orthorhombic Zn2AsN3 (space group Imm2), temperature: 300
functional: DFT-HSE06
lattice thermal conductivity in its best direction at 300 K by the Boltzmann equation in HSE06: 48.70 W/(m K)
mean lattice thermal conductivity with one isotope of each element at 300 K by the Boltzmann equation in HSE06: 44.76 W/(m K)
share of the heat-carrying phonons' scattering that is by four-phonon collisions at 300 K by the Boltzmann equation in HSE06: 4.1 %
free path beyond which half of the heat is carried at 300 K by the Boltzmann equation in HSE06: 224.8 nm
lattice thermal conductivity along a at 300 K by the Boltzmann equation in HSE06: 48.70 W/(m K)
lattice thermal conductivity along b at 300 K by the Boltzmann equation in HSE06: 40.17 W/(m K)

AgZn2InTe4 (space group I-42m), Zn vacancy, in the growth that favours it most
functional: r2SCAN+rVV10 with HSE06 band edges
formation energy with Fermi level in mid gap: 0.48 eV

P41212 SiO2(100) on P63/mmc MoSe2(0001), fit 2
functional: r2SCAN+rVV10
shortest distance across: 2.56 Å

tetragonal ordered Hf0.5Ti0.5N (space group I4_1/amd)
functional: DFT-r2SCAN
interband ε2 (3 eV): 3.0
interband ε2 (5 eV): 4.8

orthorhombic KCdCl3 (space group Pnma), electrons as charge carriers
functional: r2SCAN with spin–orbit coupling
Seebeck coefficient at 900 K (doping 1e+18 per cm³): -534 μV/K
Seebeck coefficient at 900 K (doping 1e+19 per cm³): -337 μV/K
Seebeck coefficient at 900 K (doping 1e+20 per cm³): -155 μV/K

rhombohedral Sc2PbSnO6 (space group R3), biaxial ε∥ = +2%, (0001) plane
functional: DFT-r2SCAN
lowest optical phonon at the zone centre (negative if imaginary): 77.61 cm⁻¹

hexagonal La5Al5Sn (space group P-6m2)
functional: DFT-r2SCAN
unscreened plasma energy of free electrons: 2.10 eV
least unscreened plasma energy over polarisations: 2.01 eV
lowest plasmon: 12.48 eV
sunlight absorbed by an opaque piece: 42 %
daylight through a 10 nm film: 20 %
width of hyperbolic range: 0.00 eV

trigonal CsLiTiBr6 (space group P312)
functional: DFT-HSE06
calculated least direct gap: 2.85 eV
calculated band gap with spin-orbit coupling: 2.67 eV
calculated least direct gap with spin-orbit coupling: 2.67 eV

orthorhombic CaBiGaB2O7 (space group Cmm2)
functional: DFT-r2SCAN
static dielectric constant: 20.3

monoclinic AgSn2BrCl4 (space group C2/m)
functional: r2SCAN+rVV10
distance to the next valence band: 0.30 eV

wurtzite InP (space group P6_3mc), (11-20) face, InP-terminated, with InP beneath
functional: r2SCAN+rVV10
surface energy: 0.77 J/m²
observed: InP (F-43m): surface energy 0.86 J/m² ((110) face, fracture surface energy)

orthorhombic Ba2MnS3 (space group Cmcm)
functional: r2SCAN+rVV10
field gradient Vzz (Mn): -2.94 ×10²¹ V/m²
field gradient's asymmetry (Mn): 0.27
quadrupole coupling size (Mn): 23.5 MHz
highest NQR line (Mn): 6.94 MHz

SrHf0.5Ru0.5O3 (space group I4/mcm), chemically disordered alloy
functional: DFT-r2SCAN
remark: The cell didn't keep the structure that is given, since the atoms of one kind of site moved 0.26 Å together, so its values are those of a distorted form
mean sizes of spin moments in atomic spheres (Ru): 1.13 μB
mean sizes of spin moments in atomic spheres (O): 0.08 μB

Co3Ni2Pd (space group C2/m)
functional: DFT-r2SCAN
states at the Fermi level per eV per atom of its element (Co 3d): 0.82
states at the Fermi level per eV per atom of its element (Ni 3d): 0.83
states at the Fermi level per eV per atom of its element (Pd 4d): 0.29

monoclinic Sr3SbAs (space group P2_1/c)
functional: r2SCAN+rVV10
remark: without LO-TO splitting
highest zone-center phonon frequency: 172 cm⁻¹

monoclinic CsAuSe3 (space group C2/c), electrons as charge carriers
functional: HSE06 with spin–orbit coupling
Seebeck coefficient at 900 K (doping 1e+18 per cm³): -606 μV/K
Seebeck coefficient at 900 K (doping 1e+19 per cm³): -411 μV/K
Seebeck coefficient at 900 K (doping 1e+20 per cm³): -238 μV/K
Seebeck coefficient at 900 K (doping 1e+21 per cm³): -119 μV/K

monoclinic Ca2La2MgTi3O12 (space group P2_1/c)
functional: DFT-r2SCAN
energy above hull: 23 meV/atom
cohesive energy: 6.58 eV/atom
density: 5.10 g/cm³

Ti4Rh5Al (space group P4/mmm), (110) surface, 6.2 Å film
functional: DFT-r2SCAN
calculated band gap: 0.00 eV

rhombohedral RuYF6 (space group R-3m), with the lattice vectors of RuAuF6
functional: WC
density of states within about 0.2 eV of the Fermi level: 0.834 states/eV per atom
spin polarisation near the Fermi level: -99.98 %
largest spin moment on one atom: 0.830 μB

Zr0.5Hf0.5Ge2 (space group Cmcm), chemically disordered alloy
functional: DFT-r2SCAN
volume: 18.0 Å³ per atom

hexagonal SrMgSn (space group P-62m)
functional: DFT-r2SCAN
colour CIELAB (L*): 81
colour CIELAB (a*): 3
colour CIELAB (b*): 2
colour CIELAB (C*): 3

tetragonal La2GeS (space group I4_1/amd)
functional: DFT-r2SCAN
density: 5.59 g/cm³
energy above competing phases: -11 meV/atom
cohesive energy: 5.42 eV/atom
states at Fermi level: 0.19 per eV per atom

orthorhombic Hf3Os2AuHg (space group Cmmm)
functional: revTPSS
density: 17.39 g/cm³
states at Fermi level: 0.40 per eV per atom

hexagonal TiTa3N4 (space group P-6m2)
functional: PET-OMAD-S (machine-learned potential)
formation energy: -1.32 eV per atom